DFT results

orthorhombic zinc metasilicate (Amm2, orthorhombic), lattice parameters set to ZnGeO3 values by CAM-B3LYP -> calculated minimum direct energy gap 7.713 eV
monoclinic molybdenum oxytrichloride (P21/c, monoclinic) by r2SCAN+U+rVV10 shifted to the HSE06 gap -> RI (long-wavelength limit) 2.08, ion-clamped dielectric constant 4.31, refractive index n (λ = 589 nm) 2.18, long-wavelength refractive-index anisotropy 0.118, birefringence value (Δn) at λ = 589 nm 0.151, direct optical absorption onset E_onset at 1 μm⁻¹ 2.81 eV
Ba3Nb2O8(0001)/Tl2O(0001) by r2SCAN+rVV10 with HSE06 band edges -> valence band step from the substrate to the film -1.03 eV, conduction band step from the substrate to the film 4.19 eV
triclinic C12H18As2O5 (P1, triclinic), external pressure of 1.5 GPa by CAM-B3LYP -> calculated band gap 4.32 eV
CuSCN (P63mc), electrons by r2SCAN + SOC -> Seebeck coefficient α for a doping density of 1e+18/cm³ at 600 K -721 uV/K, Seebeck coefficient α for a doping density of 1e+19/cm³ at 600 K -523 uV/K, Seebeck coefficient α for a doping density of 1e+20/cm³ at 600 K -326 uV/K, Seebeck coefficient α for a doping density of 1e+21/cm³ at 600 K -141 uV/K
cubic LaMn4Sb12 (Im-3, cubic) by r2SCAN -> calculated band gap with SOC 0.00 eV
trigonal CdCl6RbTl (P312, trigonal) by HSE06 -> frequency of the lowest Γ-point optical mode (negative values denote imaginary frequencies) 45.53 cm⁻¹
tetragonal Al2CrFeIr2Ti2 (P-4m2, tetragonal) by r2SCAN -> magnetization M 0.00 Bohr magnetons per atom